Computed values

Formula; Symmetry; System; Method; Remark; Result; measured
AuZn; P2₁3, #198; (001) surface, film thickness 7.5 Å; HISS+SOC; doubtful: it includes the strain energy of another functional's geometry; surface energy γ 0.94 J m-2; -
Pd₄CuAl₅; P4/mmm, #123; -; r2SCAN; -; bulk modulus B0 164 GPa; -
HfNb₅; Cmmm, #65; -; r2SCAN; metallic, and in good metals electrons carry most of the heat; "bulk-to-shear modulus ratio 4.30; longitudinal sound velocity 4.64 km/s; transverse sound velocity 1.96 km/s; average sound speed v_avg 2.21 km/s; θD 248 K; minimum lattice thermal conductivity 0.68 W/m-K"; -
ZnSO₄; Pmn2₁, #31; -; r²SCAN shifted to the HSE06 gap; -; "refractive index along the a axis at 589 nm 1.71; refractive index n along [010] at λ = 589 nm 1.73; n (E ∥ c, λ = 589 nm) 1.74"; "ZnSO4 (Pnma): refractive index = 1.658 (298 K); ZnSO4 (zinkosite, Pnma): refractive index = 1.669 (at 589 nm)"
Y₄SnSb₂; I4̄2d, #122; -; r2SCAN; -; "mean-field critical temperature 455 K; paramagnetic Curie–Weiss temperature 455 K; bandwidth of spin-wave excitations 712 meV"; -
K₂Pb₂Te₂Se; C2/m, #12; -; r²SCAN+rVV10; -; energy separation between the two highest valence bands 0.96 eV; -
HfTiS4; C2/m; sheet, 3 layers; HSE06+D3; -; cleavage energy Ecl 0.28 J m-2; -
BaLaBiNiO₆; P1, #1; -; r²SCAN+U; -; "elastic stiffness constant C11 191 GPa; elastic stiffness constant C12 83.7 GPa; elastic stiffness constant C13 103 GPa; elastic stiffness constant C22 190 GPa; elastic stiffness constant C23 103 GPa; elastic stiffness constant C33 220 GPa"; -